DFT results

LiAlF4 (space group C2/c) by r2SCAN meta-GGA => electron mass 19° off the a-axis 0.66 m_e, m_e* along b 0.67 m_e, electron effective mass along a direction 19° from the reciprocal axis c* 0.68 m_e
Na3SmTb2S6 (space group C2/m) by r2SCAN meta-GGA => electron effective mass along a 0.49 m_e, m_e* along b 0.49 m_e, effective electron mass along c* 0.71 m_e
Ag10Si4O13 (space group P-1) by r2SCAN meta-GGA => electron effective mass along a direction 11° from the reciprocal axis c* 0.45 m_e, effective electron mass at 9° to the [1−10] direction 0.55 m_e, effective electron mass at 8° to the [110] direction 0.60 m_e
KBiPo2 (space group R-3m) by r2SCAN+rVV10 => in-plane electron effective mass m*_ab 0.072 m_e, effective electron mass in the c direction 0.59 m_e
CsY(NH2)4 (space group C2/c) by r2SCAN meta-GGA => electron effective mass along a direction 15° from the reciprocal axis c* 0.51 m_e, electron effective mass perpendicular to that direction 0.48 m_e
Ba2SnS4 (space group Pna21) by r2SCAN+rVV10 => electron effective mass along a 3.3 m_e, m_e* along b 5.2 m_e, effective electron mass in the c direction 8.8 m_e
C15H14N2OS (space group P-1) by r2SCAN+rVV10 => effective electron mass at 3° to the [1−10] direction 1.5 m_e, m_e* at 10° from c 9.3 m_e, effective electron mass at 20° to the [110] direction 21 m_e
β-Be(OH)2 by r2SCAN meta-GGA => effective electron mass in the c direction 0.53 m_e, m_e* along b 0.55 m_e, electron effective mass along a 0.55 m_e
TlSr2FeO5 (space group Cmc21) by r2SCAN+U => electron effective mass along a 0.35 m_e, effective electron mass in the c direction 0.42 m_e, m_e* along b 0.63 m_e
Ge2VI6 (space group C2/m) by r2SCAN+U+rVV10 => m_e* along b 0.29 m_e, electron effective mass along a direction 18° from the reciprocal axis c* 0.90 m_e, electron mass 18° off the a-axis 3.6 m_e
NiMnO2(OH) (space group Cmc21) by r2SCAN+U => electron effective mass along a 0.87 m_e, m_e* along b 3.5 m_e, effective electron mass in the c direction 7.4 m_e
PrNdS2F2 (space group P4mm) by r2SCAN meta-GGA => in-plane electron effective mass m*_ab 0.31 m_e, effective electron mass in the c direction 0.93 m_e